At the r2SCAN meta-GGA level, Mg2Sn3O8 [R-3m, no. 166] shows a net moment of 0.00 μB/formula unit. At the r2SCAN+U level, YbFeO4 [I4_1/amd, no. 141] shows a net moment of 2.00 μB/formula unit. At the r2SCAN+rVV10 level, Al2SnS4 [Cccm] shows a net moment of 0.00 μB/formula unit. According to r2SCAN+rVV10, VZn6 [Fm-3m, no. 225] has a net moment of 1.56 μB/formula unit. According to DFT (PBE), NbW2Al8 [C2/m, no. 12] has a net moment of 0.00 μB/formula unit. At the HSE06 hybrid DFT level, sodium hexafluoroiridate(IV) [P-31m, no. 162] (remark: other calculations of this phase find no net moment) shows a net moment of 1.00 μB/formula unit. According to optB86b-vdW, gadolinium tritelluride [Cmcm, no. 63] (remark: the magnetic order is undecided) has a net moment of 0.00 μB/formula unit. At the SOGGA level, Ba2LaRuS3O3 [Fmm2, no. 42] (remark: another spin order may be lower) shows a net moment of 2.48 μB/formula unit. According to r2SCAN meta-GGA, Ni3Pd2Pt6 [P-1] has a net moment of 5.84 μB/formula unit. According to DFT (PBEsol), Mn3CoPtNi5 [Pm, no. 6] (remark: another spin order may be lower) has a net moment of 14.63 μB/formula unit. According to rVV10, VCdI4 [C2/m, no. 12] (remark: other calculations of this phase find no net moment) has a net moment of 3.0 μB/formula unit. According to DFT (PBEsol), V4Fe5Ga [P4/mmm] (remark: other calculations of this phase find no net moment) has a net moment of 2.30 μB/formula unit. At the r2SCAN meta-GGA level, cesium hexafluoroosmate(V) [R-3m, no. 166] (remark: other calculations of this phase find no net moment) shows a net moment of 3.00 μB/formula unit. According to r2SCAN+rVV10, GeSi2 [I4_1/amd, no. 141] has a net moment of 0.00 μB/formula unit. According to HSE06 hybrid DFT, calcium metasilicate [Imma, no. 74] has a net moment of 0.00 μB/formula unit. According to r2SCAN meta-GGA, AcVO4 [I4_1/a, no. 88] has a net moment of 0.00 μB/formula unit. According to r2SCAN+U, La4Ti3O12 [R-3, no. 148] has a net moment of 0.00 μB/formula unit. According to r2SCAN meta-GGA, NaYIrO4 [Pnma, no. 62] has a net moment of 0.00 μB/formula unit. According to r2SCAN+rVV10, LiHg2AsI2 [I-42d, no. 122] has a net moment of 0.00 μB/formula unit. At the r2SCAN meta-GGA level, Hf2Ta4C5 [C2/c, no. 15] shows a net moment of 0.00 μB/formula unit. At the DFT (PBE) level, NaCrTe2 [Fd-3m, no. 227] shows a net moment of 3.0 μB/formula unit. According to r2SCAN meta-GGA, Zr8FeRh3 [C222, no. 21] (remark: the magnetic order is undecided) has a net moment of 2.33 μB/formula unit. At the r2SCAN meta-GGA level, MgVBe2 [P4/mmm, no. 123] shows a net moment of 0.00 μB/formula unit. At the r2SCAN meta-GGA level, Os2TaGa [Fm-3m, no. 225] shows a net moment of 0.00 μB/formula unit.